First-principles data

[r²SCAN] PtNiCo₂ (Pmma, no. 51): sizes of spin moments (with spin-orbit coupling, Co) = 2.05 μB, sizes of spin moments (with spin-orbit coupling, Ni) = 0.79 μB, sizes of spin moments (with spin-orbit coupling, Pt) = 0.37 μB, net spin moment (with spin-orbit coupling) = 4.95 μB per formula unit